DFT results

When a Si substitutional on N (Si_N) in Sr3P6O6N8 (P-3) (Wyckoff position 6g (0.03, 0.33, 0.39)) is calculated with r2SCAN with HSE06 band edges, the transition level above valence band (0/-1) is 3.12 eV and the transition level below conduction band (0/-1) is 2.89 eV. We ran r2SCAN with HSE06 band edges on a vanadium vacancy (Vac_V) in VScO4 (Cmcm) (remark: further charges may be stable) and found that its transition level above valence band (+2/+1) is 1.73 eV, its transition level below conduction band (+2/+1) is 2.90 eV, its transition level above valence band (+1/0) is 1.79 eV and its transition level below conduction band (+1/0) is 2.84 eV. When Zr on Sc's site in BiScO3 (C2/c) (site 4e at 0 0.25 0.25) is calculated with r2SCAN with HSE06 band edges, the transition level above valence band (+1/0) is 3.24 eV. When a P substitutional on Si (P_Si) in stannite-type CdCu2SiTe4 is calculated with DFT-HSE06, the transition level above valence band (+1/0) is 0.64 eV, the transition level below conduction band (+1/0) is 0.65 eV, the transition level above valence band (0/-1) is 1.05 eV and the transition level below conduction band (0/-1) is 0.24 eV. When a F substitutional on O (F_O) in V2MgAg2BaO8 (P-3) (crystallographic site 2d, x/a = 1/3, y/b = 2/3, z/c = 0.98) is calculated with DD-RSH-CAM, the transition level above valence band (+1/0) is 2.63 eV. When a Br antisite on the O site (Br_O) in Rb2OHBr (P2_1/m) is calculated with DFT-HSE06, the transition level above valence band (+1/0) is 3.51 eV, the transition level below conduction band (+1/0) is 1.54 eV, the transition level above valence band (0/-1) is 3.68 eV and the transition level below conduction band (0/-1) is 1.37 eV. We ran r2SCAN with HSE06 band edges on a La substitutional on Si (La_Si) in 4H-SiC (P6_3mc) (2a site at (0, 0, 0)) and found that its transition level above valence band (+2/+1) is 0.34 eV, its transition level below conduction band (+2/+1) is 2.81 eV, its transition level above valence band (+1/0) is 0.77 eV, its transition level below conduction band (+1/0) is 2.38 eV, its transition level above valence band (0/-1) is 1.30 eV and its transition level below conduction band (0/-1) is 1.84 eV. When a Ge vacancy (V_Ge) in alpha-quartz GeO2 (P3_121) is calculated with DFT-HSE06 (remark: v_Ge can rearrange into a lower defect), the transition level above valence band (0/-2) is 3.53 eV and the transition level below conduction band (0/-2) is 1.94 eV. We ran DFT-HSE06 on Fe on Ta's site in amorphous Ta2O5 (mean over sites) (remark: this method failed its lab check; a learned potential made the glass) and found that its transition level above valence band (0/-2) is 1.45 eV and its transition level below conduction band (0/-2) is 3.44 eV. We ran r2SCAN with HSE06 band edges on a P substitutional on Si (P_Si) in Al2Mg3Si3O12 garnet and found that its transition level above valence band (+1/0) is 5.78 eV and its transition level below conduction band (+1/0) is 1.27 eV. We ran r2SCAN with HSE06 band edges on a H interstitial (H_i) in Ga3Cu3SiSe8 (P-4) and found that its transition level above valence band (+1/-1) is 1.13 eV and its transition level below conduction band (+1/-1) is 0.86 eV. When a W substitutional on Sb (W_Sb) in Cu2AgSbS4 (I-42m) is calculated with r2SCAN with HSE06 band edges, the transition level above valence band (+1/0) is 0.70 eV and the transition level below conduction band (+1/0) is 0.01 eV. We ran r2SCAN+rVV10 with HSE06 band edges on a Sb substitutional on Sn (Sb_Sn) in SnSiSe3 (P2_1/c) (remark: further charges may be stable) and found that its transition level above valence band (+1/-1) is 1.38 eV and its transition level below conduction band (+1/-1) is 0.83 eV. We ran DFT-r2SCAN on Zn on Zr's site in amorphous ZrO2 (mean over sites) (remark: the same calculation in HSE06 failed its lab check; a learned potential made the glass) and found that its transition level above valence band (0/-1) is 1.03 eV, its transition level above valence band (-1/-2) is 0.74 eV and its transition level above valence band (0/-2) is 0.89 eV. We ran r2SCAN with HSE06 band edges on a Li substitutional on Cd (Li_Cd) in BeCd3S4 (P-43m) and found that its transition level above valence band (0/-1) is 0.50 eV and its transition level below conduction band (0/-1) is 2.25 eV. When N on Se's site in Ag2CdSiSe2S2 (C2) is calculated with DD-RSH-CAM, the transition level above valence band (0/-1) is 0.51 eV and the transition level below conduction band (0/-1) is 1.65 eV. We ran DD-RSH-CAM on a Se vacancy (V_Se) in In2ZnTeSe3 (P1) (1a site at (0.65, 0.62, 0.75)) (remark: further charges may be stable) and found that its transition level above valence band (+2/0) is 0.56 eV and its transition level below conduction band (+2/0) is 1.42 eV. We ran r2SCAN with HSE06 band edges on a N substitutional on Sn (N_Sn) in SnCaSr (Pnma) and found that its transition level above valence band (+1/0) is 0.39 eV and its transition level below conduction band (+1/0) is 0.28 eV. We ran DFT-HSE06 on a vanadium substitutional on Zn in RbZn2HP2O8 (P-1) (lattice site 2i, frac. coords [0.31, 0.39, 0.89]) and found that its transition level above valence band (+2/+1) is 1.11 eV, its transition level below conduction band (+2/+1) is 4.85 eV, its transition level above valence band (+1/0) is 3.88 eV and its transition level below conduction band (+1/0) is 2.08 eV. We ran DFT-HSE06 on an O interstitial (O_i) in SnTe3O8 (Ia-3) (remark: further charges may be stable) and found that its transition level above valence band (+2/0) is 1.15 eV, its transition level below conduction band (+2/0) is 3.50 eV, its transition level above valence band (0/-2) is 2.47 eV and its transition level below conduction band (0/-2) is 2.18 eV. When a C substitutional on P (C_P) in InCdPSe (R3m) is calculated with r2SCAN+rVV10 with HSE06 band edges, the transition level above valence band (0/-1) is 0.05 eV and the transition level below conduction band (0/-1) is 1.31 eV. When B on Al's site next to Sc on Al's site in wurtzite AlN (P63mc) is calculated with PBE0, the transition level above valence band (+1/0) is 1.21 eV and the transition level above valence band (0/-1) is 5.91 eV. We ran r2SCAN with HSE06 band edges on interstitial Li in coesite (SiO2) (C2/c) (remark: further charges may be stable) and found that its transition level above valence band (+1/0) is 6.33 eV and its transition level below conduction band (+1/0) is 1.38 eV. We ran DD-RSH-CAM on O vacancy in monoclinic Y2O3 (C2/m) (site 4i at 0.03 0 0.66) (remark: further charges may be stable) and found that its transition level above valence band (-1/-2) is 6.40 eV and its transition level below conduction band (-1/-2) is 0.52 eV. When a H interstitial (H_i) in β-AlBaF5 is calculated with r2SCAN with HSE06 band edges, the transition level above valence band (+1/-1) is 6.51 eV and the transition level below conduction band (+1/-1) is 3.16 eV. When a Cl substitutional on O (Cl_O) in BaAl2P4O14 (P-1) (lattice site 2i, frac. coords [0.07, 0.68, 0.26]) is calculated with DD-RSH-CAM (remark: further charges may be stable), the transition level above valence band (+1/-1) is 6.16 eV and the transition level below conduction band (+1/-1) is 4.12 eV. When a Si interstitial (Si_i) in 2H-MoS2 is calculated with r2SCAN+rVV10 with HSE06 band edges, the transition level above valence band (+2/+1) is 0.81 eV and the transition level below conduction band (+2/+1) is 0.66 eV. When an Al substitutional on Zn (Al_Zn) in VZn2N3 (Cmc2_1) is calculated with DFT-HSE06 (remark: further charges may be stable), the transition level above valence band (+1/0) is 2.23 eV and the transition level below conduction band (+1/0) is 0.12 eV. We ran r2SCAN+rVV10 with HSE06 band edges on a Cu vacancy (Vac_Cu) in VNbCu6Te8 (P-42m) (Wyckoff position 2f (0.5, 0, 0.5)) and found that its transition level above valence band (0/-1) is 0.07 eV and its transition level below conduction band (0/-1) is 1.29 eV. When a Ba vacancy (V_Ba) in BaS2 (C2/c) is calculated with r2SCAN+rVV10 with HSE06 band edges (remark: further charges may be stable), the transition level above valence band (+2/+1) is 0.03 eV, the transition level below conduction band (+2/+1) is 2.68 eV, the transition level above valence band (+1/0) is 0.50 eV, the transition level below conduction band (+1/0) is 2.21 eV, the transition level above valence band (0/-1) is 0.90 eV and the transition level below conduction band (0/-1) is 1.81 eV. When Ga vacancy in zinc-blende GaP (F-43m) is calculated with DFT-HSE06 (remark: v_Ga can rearrange into a lower defect), the transition level above valence band (0/-1) is 0.58 eV, the transition level below conduction band (0/-1) is 1.65 eV, the transition level above valence band (-1/-2) is 0.78 eV, the transition level below conduction band (-1/-2) is 1.46 eV, the transition level above valence band (-2/-3) is 1.10 eV and the transition level below conduction band (-2/-3) is 1.13 eV. We ran DFT-HSE06 on a Cl interstitial (Cl_i) in RbZnH2Se2O6Cl (P2/c) and found that its transition level above valence band (+1/0) is 1.92 eV, its transition level below conduction band (+1/0) is 3.98 eV, its transition level above valence band (0/-1) is 1.94 eV and its transition level below conduction band (0/-1) is 3.96 eV.